r²SCAN with HSE06 band edges predicts that N on O's site in BaCu2O2 (space group I41/amd) has a (0/-) defect level above the top of the valence band of 1.49 eV and a (0/-) defect level below the bottom of the conduction band of 1.09 eV.
r²SCAN gives the point defect Te_Al in a-Al2O3 (site-averaged) (remark: the same calculation in HSE06 failed its lab check; a learned potential made the glass) a (3+/2+) defect level above the top of the valence band of -0.10 eV, a (2+/+) defect level above the top of the valence band of -0.39 eV, a (+/0) defect level above the top of the valence band of 2.82 eV and a (3+/+) defect level above the top of the valence band of -0.25 eV.
r²SCAN with HSE06 band edges gives the point defect Sn_Bi in Bi2Sr2O2Se3 (space group C2/m) (remark: further charges may be stable) a (+/-) defect level above the top of the valence band of 0.48 eV and a (+/-) defect level below the bottom of the conduction band of 1.21 eV.
HSE06 gives the point defect F_C in 4H-SiC (space group P63mc) (2b site (1/3, 2/3, 0.44)) (remark: further charges may be stable) a (3+/+) defect level above the top of the valence band of 1.23 eV, a (3+/+) defect level below the bottom of the conduction band of 1.91 eV, a (+/0) defect level above the top of the valence band of 2.85 eV and a (+/0) defect level below the bottom of the conduction band of 0.29 eV.